DFT results

Compound & Symmetry & Theory & Result \\
\hline
Lu$_2$GaScO$_6$ & P$\bar{6}$m2 & DFT-LDA & unit-cell volume 121.3 Å³; number of formula units Z 1 \\
Y$_4$PdS$_2$ & Cmcm & r2SCAN meta-GGA & unit-cell volume (28 atoms) 669.2 Å³ \\
In$_5$SnSb$_3$Te & P1 & HSE06+D3 & volume of the unit cell (10 atoms) 339.0 Å³ \\
face-centered cubic Ir & - & vdW-DF-C09 & conventional cell volume (4 atoms) 56.74 Å³; volume per atom 14.18 Å³ \\
Ga$_4$As$_3$Bi & P$\bar{4}$3m & PBEsol+D3 & cell volume V 196.6 Å³; number of atoms in the cell 8 \\
Ca$_3$Ti$_3$Ni$_4$Si$_4$ & P$\bar{3}$m1 & GGA-PBE & unit cell volume 279.0 Å³; number of formula units Z 1 \\
WSeTe & P$\bar{3}$m1 & vdW-DF-cx & conventional cell volume 137.1 Å³; number of formula units Z 2 \\
RbAlTi3O8 & Amm2 & r2SCAN meta-GGA & cell volume 364.5 Å³; number of atoms in the cell 26 \\
wurtzite ZnS & - & SCAN & unit cell volume (Z = 2) 77.50 Å³ \\
high-temperature tetragonal NbPO$_5$ & - & GGA-PBEsol & volume of the unit cell (Z = 2) 169.3 Å³ \\
K$_2$NbCl$_2$Br$_4$ & C2/m & GGA-PBEsol & volume of the unit cell 523.8 Å³; number of atoms in the cell 18 \\
Li$_3$LaBi$_2$ & P$\bar{3}$m1 & RPBE & unit-cell volume 153.0 Å³; number of atoms in the cell 6 \\
Ba$_8$Sr$_6$Ir & R$\bar{3}$ & GGA-PBEsol & unit cell volume (hexagonal axes, 45 atoms) 2401 Å³ \\
LiCrVO$_6$ & P1 & r2SCAN+U & unit-cell volume 142.7 Å³; number of atoms in the cell 9 \\
MoIr & Pm$\bar{3}$m & GGA-PBE & volume of the conventional unit cell (Z = 1) 31.14 Å³; volume per atom 15.57 Å³ \\
Cu$_3$Ga$_3$Se$_4$Te$_2$ & Cm & rVV10 & cell volume 619.7 Å³; number of atoms in the cell 24; volume per atom 25.82 Å³ \\
wurtzite-stannite MgCu$_2$SiS$_4$ & - & GGA-PBEsol & unit-cell volume (Z = 2) 292.9 Å³; volume per atom 18.31 Å³ \\
InGa$_2$Al$_3$Sb$_6$ & P3m1 & r2SCAN+SOC & unit cell volume 362.0 Å³; number of formula units Z 1 \\
Mg$_2$PdIn & P4/mmm & r2SCAN meta-GGA & volume of the conventional unit cell 74.10 Å³; number of atoms in the cell 4 \\
ScRuIn5 & P4/mmm & r2SCAN meta-GGA & conventional cell volume 153.0 Å³; number of formula units Z 1 \\
Na$_2$Au$_3$Sn$_5$ & Cmc2$_1$ & r2SCAN meta-GGA & cell volume V (Z = 4) 944.4 Å³ \\
Ag$_2$CoBi & Fm$\bar{3}$m & r2SCAN meta-GGA & unit cell volume (16 atoms) 314.2 Å³ \\
Cs$_3$Li$_2$CuTe$_3$ & Cmme & r2SCAN+rVV10 & unit cell volume 1192 Å³; number of atoms in the cell 36; volume per atom 33.12 Å³ \\
ordered Sn$_{0.75}$Ge$_{0.25}$P & C2/m & r2SCAN+D3(BJ) & unit cell volume (32 atoms) 812.6 Å³ \\